First-principles data

Crystal, Symmetry, Method, Result
C10H3Br2Cl2IN2, P1, r2SCAN+rVV10, hole mass (at 2° from a) 8.7 m_e; hole mass (at 6° from the normal to the ac plane) 15 m_e
Tm₄O₄(BO₃)Cl, No. 14, r2SCAN, hole mass (along b) 4.9 m_e; hole mass (at 8° from the normal to the ab plane) 6.4 m_e; hole mass (at 8° from a) 17 m_e
Mn₃Cr₂Nb(PO₄)₆, No. 1, r2SCAN+U, hole mass (at 9° from a) 12 m_e; hole mass (at 15° from the normal to the ac plane) 23 m_e; hole mass (at 23° from [1−1−1]) 28 m_e
CuNi₂SbO₆, No. 146, r2SCAN+U, hole mass (in the ab plane) 8.8 m_e; hole mass (along c) 10 m_e
Mo2Te3S, P3m1, r2SCAN+rVV10, hole mass (in the ab plane) 0.81 m_e
BaAl₂Ge₂O₈, No. 14, r2SCAN, hole mass (along c) 11 m_e; hole mass (along b) 24 m_e; hole mass (along a) 28 m_e
formic acid (CH₂O₂), -, r2SCAN+rVV10, hole mass (along c) 4.6 m_e; hole mass (along a) 7.9 m_e; hole mass (along b) 10 m_e
KZnPuO5, C2/c, r2SCAN, hole mass (at 11° from the normal to the bc plane) 1.6 m_e; hole mass (along b) 2.8 m_e; hole mass (at 11° from c) 6.7 m_e
KRhHF₆, No. 1, r2SCAN, hole mass (at 17° from a) 31 m_e
Sr6HoSc(BO3)6, R-3, r2SCAN, hole mass (in the ab plane) 11 m_e; hole mass (along c) 6.1 m_e
C₇H₁₄O₆, No. 5, r2SCAN+rVV10, hole mass (at 10° from the normal to the ab plane) 21 m_e; hole mass (at 10° from a) 47 m_e
CsAg₂TaS₄, No. 40, r2SCAN+rVV10, hole mass (along c) 0.70 m_e; hole mass (along b) 8.2 m_e; hole mass (along a) 10 m_e
Cu2MgTiSe4, I-42m, r2SCAN, hole mass (in the ab plane) 1.9 m_e; hole mass (along c) 2.1 m_e
C₁₃H₁₀ClFO₃S₂, No. 2, r2SCAN+rVV10, hole mass (at 4° from b) 4.4 m_e; hole mass (at 17° from a) 27 m_e; hole mass (at 10° from the normal to the ab plane) 35 m_e
Tl2AcMnO6, P1, r2SCAN, hole mass (at 13° from [110]) 3.5 m_e; hole mass (at 12° from c) 11 m_e
Cu₃VTeS₃, No. 160, r2SCAN, hole mass (in the ab plane) 0.77 m_e; hole mass (along c) 0.69 m_e
RaEuCuFeO5, P4mm, r2SCAN+U, hole mass (in the ab plane) 0.40 m_e
Sr₅Mo₂N₇, No. 2, r2SCAN, hole mass (at 8° from [1−10]) 5.7 m_e; hole mass (at 26° from a) 6.2 m_e
Bi₂(SO₄)(TeO₃)₂, No. 15, r2SCAN, hole mass (at 10° from a) 2.9 m_e; hole mass (along b) 7.6 m_e; hole mass (at 10° from the normal to the ab plane) 7.7 m_e
TlNpCl₆, No. 163, r2SCAN+rVV10, hole mass (in the ab plane) 2.1 m_e; hole mass (along c) 1.6 m_e
RbNaTl2I4, P2/m, r2SCAN+rVV10, hole mass (at 8° from the normal to the ab plane) 0.66 m_e; hole mass (at 8° from a) 1.4 m_e; hole mass (along b) 1.7 m_e
C₁₃H₁₇NO₂S, No. 2, r2SCAN+rVV10, hole mass (at 23° from [111]) 9.5 m_e; hole mass (at 11° from [1−11]) 42 m_e
Na4IrO5, I4, r2SCAN, hole mass (in the ab plane) 8.5 m_e
SrBi2Se4, R-3m, r2SCAN+rVV10, hole mass (in the ab plane) 0.52 m_e; hole mass (along c) 3.2 m_e
AgPb₂PaS₅, No. 36, r2SCAN+rVV10, hole mass (along a) 1.1 m_e; hole mass (along c) 1.3 m_e; hole mass (along b) 10 m_e
Ca₂Al₃O₅(OH)₃, No. 64, r2SCAN, hole mass (along a) 6.5 m_e; hole mass (along b) 7.2 m_e; hole mass (along c) 13 m_e
C₁₄H₁₀BrNO₂, No. 9, r2SCAN+rVV10, hole mass (at 6° from [10−1]) 9.7 m_e
C₉H₁₀N₂, No. 4, r2SCAN+rVV10, hole mass (along c) 2.1 m_e; hole mass (along b) 3.3 m_e
MgGaAlS4, I-4, r2SCAN, hole mass (in the ab plane) 3.5 m_e; hole mass (along c) 3.4 m_e
Ba₂ZrS₄, No. 11, r2SCAN+rVV10, hole mass (along b) 0.68 m_e; hole mass (along [10−1]) 3.1 m_e; hole mass (at 13° from [101]) 4.7 m_e
AgSnAsS₄, No. 74, r2SCAN, hole mass (along a) 0.76 m_e; hole mass (along b) 1.5 m_e; hole mass (along c) 4.6 m_e
CeCrSbO₆, No. 163, r2SCAN+U, hole mass (in the ab plane) 5.0 m_e; hole mass (along c) 9.3 m_e